Calculated properties

1. w-aluminium nitride, C-Ti pair (C_N–Ti_Al): hybrid DFT (HSE06) metastable triple donor level (2+/3+) above E_v 0.00 eV, metastable triple donor level (2+/3+) below E_c 5.60 eV
2. monoclinic HfAsO₄F (C2/m), neutral F-site vacancy, 28 atoms/cell: hybrid DFT (HSE06) computed maximum gap around the Fermi energy 3.024 eV, computed highest occupied to lowest unoccupied eigenvalue gap 2.041 eV, total spin magnetic moment of the cell 1 Bohr magnetons, maximum local spin moment 0.174 Bohr magnetons
3. Ta5Nb2 (I4/mmm): DFT (r2SCAN) bulk modulus B 195 GPa
4. layered lithium niobite: WC computed bandgap 1.64 eV
5. triclinic C₁₆H₁₂FeO₂Se (P1̄): r²SCAN+rVV10 computed bandgap 1.65 eV
6. monoclinic Ge₃Se₄ (P2₁/c): optB86b-vdW magnetic moment 0.00 μB per atom
7. Fe2RuGaC (P4/mmm): DFT (r2SCAN) formation energy per atom 0.04 eV atom⁻¹
8. orthorhombic ordered Hf₀.₇₅Zr₀.₂₅C (Cmmm): the Boltzmann equation for a metal (on r²SCAN's electron-phonon coupling, with PBEsol's spin-orbit correction) electron λ_mfp (300 K, r2SCAN, any SOC correction applied) 24.6 nm, ρ_ph(300 K) 15.62 micro-ohm cm, ρ(300 K) for 8 nm × 8 nm wire (r2SCAN, SOC-corrected where applicable) 42.6 micro-ohm cm, τ_Drude (300 K, r2SCAN, SOC-corrected where applicable) 29.0 fs, resistivity anisotropy ρ_max/ρ_min (r2SCAN, with any spin-orbit correction) 1.03, r2SCAN electron-phonon resistivity at 300 K in the lowest-resistivity direction, including any SOC correction 15.36 micro-ohm cm
9. rhombohedral lead lutetium tantalate (R3): DFT (r2SCAN) magnetic moment 0.00 μB per atom
10. orthorhombic ThCoGa₄ (Cmcm): DFT (r2SCAN) formation energy per atom -0.46 eV atom⁻¹
11. orthorhombic tritantalum pentanitride: DFT (r2SCAN) density 9.94 g/cc, energy above the lowest-energy combination of other phases -114 meV per atom, cohesive energy 7.22 eV atom⁻¹; vs measured: density 9.85 g/cm³
12. Na3Mg2P5O16 (P2/c), at 300 K: DFT (r2SCAN) cutoff frequency for 50% of the phonon heat transport 58 cm-1, cutoff frequency for 90% of the phonon heat transport 266 cm-1